Simulation summary

With GGA-PBE, we obtain for FePt2Co (Pmmm) (remark: another spin order may be lower) a magnetic moment of 5.62 μB/formula unit.